DFT results

Calculations on Ni6Pt5Ga (space group Immm) with DFT (r2SCAN) yield a density of electronic states at εF of 1.07 per eV per atom.
Calculations on Ir4Rh5Ta4 (space group I4/m) with DFT (r2SCAN) yield a volume-specific absorption cross-section σ_abs/V of a small sphere in H₂O (400–700 nm) of 8.1 μm²/μm³ and a volume-specific absorption cross-section σ_abs/V of a small sphere in H₂O (700–1350 nm) of 3.5 μm²/μm³.
Calculations on AuSe2 (space group P2_1/m) with hybrid DFT (HSE06) yield an average volume per atom of 25.0 Å3/atom.
With DFT (r2SCAN), we obtain for the (111) surface plane of zincospiroffite (Zn2Te3O8) a specific surface energy of 0.37 J m⁻².
With DFT (r2SCAN), we obtain for a CaMg3C4O12(10-11) slab (space group R32) (top layer O, then O and Mg and, on the other side, top layer O, then O and C) an average surface formation energy of 0.59 J m⁻², an ESS − EV (filled surface states) of 0.49 eV and a mean tensile surface stress τ (in-plane average) of 1.5 N/m.
With DFT (PBEsol), we obtain for LaPdGaSn (space group R3m) a lowest optical-branch frequency at the BZ center (negative for an imaginary mode) of 92.74 cm-1, a phonon-limited basal-plane resistivity at 300 K of 28.47 micro-ohm cm, a ρc (phonon-limited, 300 K) of 44.08 micro-ohm cm, an electron-phonon coupling strength λ of 0.438 and a 300 K electron mean free path of 5.536 nm.
Calculations on CuHf (space group P4/nmm) with DFT (r2SCAN) yield a Hf 5d projected DOS at the Fermi level (states/eV per Hf atom) of 0.69 and a Cu 3d projected DOS at the Fermi level (states/eV per Cu atom) of 0.054.
With N12, we obtain for AlIn2P2As (space group P3m1) (+0.5% (0001) biaxial strain) an elastic strain energy of 0.548 meV atom⁻¹ and an average in-plane stress (σxx + σyy)/2 (tensile > 0) of 0.765 GPa.
With DFT (PBEsol), we obtain for a HgCd4Se2Te3(010) slab (space group R3m) (9.0 Å slab) a theoretical minimum vertical band gap of 1.177 eV.
With DFT (r2SCAN), we obtain for AlLa3O6 (space group Cmc2_1) a 5d-projected electron count per La site in the occupied bands of 1.1, a DOS-weighted average of E − E_VBM over occupied La 5d states of -1.84 eV, a 4f-projected electron count per La site in the occupied bands of 0.2, a DOS-weighted average of E − E_VBM over occupied La 4f states of -0.95 eV, a 3p-projected electron count per Al site in the occupied bands of 0.7 and a DOS-weighted average of E − E_VBM over occupied Al 3p states of -2.44 eV.
With r2SCAN+U, we obtain for IrMnSrO6 (space group P312) (temp. 300 K) a cubic force at classical thermal amplitudes (% of harmonic) of 15, a 4ph percentage of the scattering rate of heat-carrying modes of 6 and an off-diagonal contribution to lattice thermal conductivity in percent of 2.
Calculations on Co8Mn3Si5 (space group Pm-3m) with DFT (r2SCAN) yield a 3d-projected electron count per Mn site in the occupied bands of 5.8, a band center ε_3d − EF of occupied Mn states of -2.67 eV, a 3d-projected electron count per Co site in the occupied bands of 8.0, a band center ε_3d − EF of occupied Co states of -2.40 eV, a 3p-projected electron count per Si site in the occupied bands of 3.1 and a band center ε_3p − EF of occupied Si states of -5.10 eV.
Calculations on Sc5GeSe5 (space group C2/m) with DFT (r2SCAN) yield an ωp of 2.77 eV, a vF,rms of 5.28 ×10⁵ m/s, a ρλ of 34.4 ×10⁻¹⁶ Ω m², a lowest plasma frequency ωp of 2.56 eV, a ħω_p (max) of 3.05 eV and a ρλ along the most favorable axis of 28.9 ×10⁻¹⁶ Ω m².
Calculations on the zirconium vacancy (V_{Zr}) in barium zirconium borate (space group R-3) with r2SCAN with HSE06 band edges yield a (2-/0) charge transition level above the VBM of 1.98 eV, a (2-/0) charge transition level below the CBM of 4.07 eV, a (4-/3-) charge transition level above the VBM of 2.67 eV and a (4-/3-) charge transition level below the CBM of 3.38 eV.
With r2SCAN+U, we obtain for InGaUCl6 (space group P-31c) a VB effective density of states at 300 K of 1.5e+19 per cm³, a separation of the two highest valence bands in the VBM spin channel of 0.04 eV and an energy spacing ΔE between the α- and β-spin valence-band tops of 0.50 eV.
Calculations on BaPdGe2 (space group Cmcm) with DFT (r2SCAN) yield a 4p-projected electron count per Ge site in the occupied bands of 3.0 and a band center ε_4p − EF of occupied Ge states of -2.48 eV.
With r2SCAN+rVV10, we obtain for the rock-salt TbAs(100)/cubic TiN(100) interface a work of separation per unit area of 1.10 J m⁻², a shortest interatomic distance across the interface of 2.64 Å and a Φ(TbAs) − Φ(TiN) of 1.27 eV.
Calculations on a bismuth-for-tellurium substitution (Bi_{Te}) (next to 3 Ti) in PtTiTe4 (space group P-3m1) (sublattice concentration 1/16) with r2SCAN+D3(BJ) yield an a of 3.935 Å, a cell parameter along the c axis of 11.83 Å, a mean dopant-site bond length (CN = 3) of 2.889 Å and a per-atom volume change ΔV/V0 of -0.185 %.
With DFT (r2SCAN), we obtain for Ti2RhN (space group R-3m) an average QTAIM atomic volume of Ti of 9.0 Å3, an average QTAIM atomic volume of Rh of 20.4 Å3 and an average QTAIM atomic volume of N of 10.9 Å3.
Calculations on PbAl2Br6 (space group R3) with DFT (LDA) yield a lowest optical-branch frequency at the BZ center (negative for an imaginary mode) of 27.87 cm-1.
With DD-RSH-CAM, we obtain for Mg on Zn's site in Mg2ZnN2 (space group I4/mmm) a (0/2+) charge transition level above the VBM of 0.88 eV and a (0/2+) charge transition level below the CBM of 0.90 eV.
With DFT (r2SCAN), we obtain for In5Ti4Hf (space group P4/mmm) a shear modulus μ of 58.3 GPa, a Young's modulus of 145 GPa, a lateral contraction ratio ν of 0.25, a theoretical density of 7.97 g cm⁻³, an inverse volume compressibility of 95.3 GPa and an A^U of 0.63.
Calculations on the cubic ScS(100)/TiSi2-type RuAl2(101) interface with r2SCAN+rVV10 yield a shortest interatomic distance across the interface of 2.74 Å and an interface dipole of -1.96 eV.
With DFT (r2SCAN), we obtain for Sc5Sb4S (space group I4/mmm) an ε″ (interband, 3 eV) of 12 and an ε″ (interband, 5 eV) of 7.2.